DFT results

- TaHTe2 (R3m): r2SCAN shifted to the HSE06 gap + spin-orbit coupling refractive index perpendicular to the c axis at 589 nm 4.51, refractive index along the c axis at 589 nm 3.80
- CaRe3(OH)3S4·3H2O (P-3): r2SCAN+rVV10 shifted to the HSE06 gap refractive index perpendicular to the c axis at 589 nm 2.54, refractive index along the c axis at 589 nm 2.49
- CsMn4As3 (P4/mmm): r2SCAN shifted to the HSE06 gap refractive index perpendicular to the c axis at 589 nm 3.54, refractive index along the c axis at 589 nm 3.57
- ZrMoO5 (C2/c): r2SCAN shifted to the HSE06 gap refractive index at 589 nm for light polarized along b 1.97, index of refraction for 589 nm light polarized perpendicular to the bc-plane 2.01, refractive index along the c axis at 589 nm 2.13
- CsAg2AuS2 (C2/m): r2SCAN+rVV10 shifted to the HSE06 gap refractive index at 589 nm at 11° to the c axis 2.32, refractive index at 589 nm for light polarized along b 2.46, real part of the refractive index at 589 nm with the electric field 13° off the a axis 2.64
- SrLaVO4 (I4mm): r2SCAN+U shifted to the HSE06 gap refractive index perpendicular to the c axis at 589 nm 2.16, refractive index along the c axis at 589 nm 2.13
- HgAtF (P-1): r2SCAN shifted to the HSE06 gap + spin-orbit coupling refractive index at 589 nm for light polarized along b 1.99, refractive index at 589 nm at 33° to the c axis 2.55, real part of the refractive index at 589 nm with the electric field 41° off the a axis 3.13
- Cu2O (I4_1/amd): r2SCAN shifted to the HSE06 gap refractive index perpendicular to the c axis at 589 nm 4.81, refractive index along the c axis at 589 nm 3.40 [lab value: Cu2O (amorphous): refractive index 2.963 (at 486 nm, artificial); Cu2O (cuprite, Pn-3m): refractive index 2.848 (single crystal, at 589 nm)]
- cobaltomenite (CoSeO3·2H2O): r2SCAN+U shifted to the HSE06 gap refractive index at 589 nm at 24° to the c axis 1.72, refractive index at 589 nm for light polarized along b 1.76, real part of the refractive index at 589 nm with the electric field 12° off the a axis 1.81 [lab value: refractive index 1.728 (cobaltomenite, at 589 nm, single value for biaxial crystal)]
- (CH3NH3)2NaRuCl6 (C2/m): r2SCAN+rVV10 shifted to the HSE06 gap real part of the refractive index at 589 nm with the electric field 44° off the a axis 1.78, refractive index at 589 nm at 44° to the c axis 1.81, refractive index at 589 nm for light polarized along b 1.84
- BaGaGeH (P3m1): r2SCAN shifted to the HSE06 gap refractive index perpendicular to the c axis at 589 nm 4.39, refractive index along the c axis at 589 nm 3.87
- Ca3CuRhO6 (C2/c): r2SCAN shifted to the HSE06 gap refractive index at 589 nm at 44° to the c axis 1.35, refractive index at 589 nm for light polarized along b 1.26, real part of the refractive index at 589 nm with the electric field 44° off the a axis 1.97
- SrCaBiSbO6 (P222): r2SCAN shifted to the HSE06 gap refractive index n along [100] at λ = 589 nm 2.16, refractive index at 589 nm for light polarized along b 2.16, refractive index along the c axis at 589 nm 2.15
- RbPu2O7 (Imma): r2SCAN shifted to the HSE06 gap refractive index n along [100] at λ = 589 nm 2.35, refractive index at 589 nm for light polarized along b 2.52, refractive index along the c axis at 589 nm 2.31
- RbAg2HfF8 (C2/m): r2SCAN shifted to the HSE06 gap refractive index along the c axis at 589 nm 1.16, refractive index at 589 nm for light polarized along b 1.45, index of refraction for 589 nm light polarized perpendicular to the bc-plane 1.52
- C11H13FO4 (C2): r2SCAN+rVV10 shifted to the HSE06 gap refractive index at 589 nm at 29° to the c axis 1.66, refractive index at 589 nm for light polarized along b 1.69, real part of the refractive index at 589 nm with the electric field 17° off the a axis 1.76
- CaHBr (Cmcm): r2SCAN+rVV10 shifted to the HSE06 gap refractive index n along [100] at λ = 589 nm 1.90, refractive index at 589 nm for light polarized along b 1.87, refractive index along the c axis at 589 nm 1.90
- Na2U(PO4)2 (P-3): r2SCAN+U shifted to the HSE06 gap refractive index perpendicular to the c axis at 589 nm 1.62, refractive index along the c axis at 589 nm 1.64
- CuGa5Te8 (C2): r2SCAN+rVV10 shifted to the HSE06 gap refractive index at 589 nm at 24° to the c axis 3.89, refractive index at 589 nm for light polarized along b 3.96, real part of the refractive index at 589 nm with the electric field 24° off the a axis 4.06
- ScAlV2O6 (P1): r2SCAN+U shifted to the HSE06 gap n(589 nm) at 57° from the b axis 2.17, real part of the refractive index at 589 nm with the electric field 5° off the a axis 2.24, refractive index at 589 nm at 46° to the c axis 2.30
- C2H5KN3O4PS (P-1): r2SCAN+rVV10 shifted to the HSE06 gap refractive index at 589 nm at 48° to the c axis 1.56, n(589 nm) at 34° from the b axis 1.72, real part of the refractive index at 589 nm with the electric field 39° off the a axis 1.80
- CaBi3O(PO4)3 (P21/m): r2SCAN shifted to the HSE06 gap + spin-orbit coupling real part of the refractive index at 589 nm with the electric field 18° off the a axis 1.97, refractive index at 589 nm at 26° to the c axis 2.02, refractive index at 589 nm for light polarized along b 2.06
- PbBiO2I (I4mm): r2SCAN shifted to the HSE06 gap + spin-orbit coupling refractive index perpendicular to the c axis at 589 nm 3.01, refractive index along the c axis at 589 nm 2.69
- Ca7CrN6 (Pbcn): r2SCAN shifted to the HSE06 gap refractive index n along [100] at λ = 589 nm 2.72, refractive index at 589 nm for light polarized along b 3.58, refractive index along the c axis at 589 nm 2.72
- Li6AsS5At (P1): r2SCAN shifted to the HSE06 gap principal refractive index at 589 nm approximately along b* 2.13, refractive index at 589 nm at 8° to the c axis 2.14, real part of the refractive index at 589 nm with the electric field 25° off the a axis 2.15
- C14H12Cl2N2 (P2_1/c): r2SCAN+rVV10 shifted to the HSE06 gap refractive index n along [100] at λ = 589 nm 1.76, refractive index at 589 nm for light polarized along b 2.09, RI (λ = 589 nm, ⊥ ab plane) 2.38
- Ba3PbTe4 (Pmmm): r2SCAN+rVV10 shifted to the HSE06 gap refractive index n along [100] at λ = 589 nm 3.08, refractive index at 589 nm for light polarized along b 3.89, refractive index along the c axis at 589 nm 2.99
- CaNpCl6 (R-3): r2SCAN+rVV10 shifted to the HSE06 gap refractive index perpendicular to the c axis at 589 nm 1.81, refractive index along the c axis at 589 nm 1.82
- CsBaPS4 (Pnma): r2SCAN+rVV10 shifted to the HSE06 gap refractive index n along [100] at λ = 589 nm 2.12, refractive index at 589 nm for light polarized along b 2.15, refractive index along the c axis at 589 nm 2.14
- CH3NH3SnI3 (Pm): r2SCAN shifted to the HSE06 gap + spin-orbit coupling real part of the refractive index at 589 nm with the electric field 12° off the a axis 2.78, refractive index at 589 nm for light polarized along b 2.90, refractive index at 589 nm at 16° to the c axis 2.76
- CaEu2(BO3)2 (C2/m): r2SCAN shifted to the HSE06 gap refractive index along the c axis at 589 nm 1.97, refractive index at 589 nm for light polarized along b 1.97, index of refraction for 589 nm light polarized perpendicular to the bc-plane 2.15
- KCoO2 (I-42d): r2SCAN+U shifted to the HSE06 gap refractive index perpendicular to the c axis at 589 nm 2.14, refractive index along the c axis at 589 nm 2.07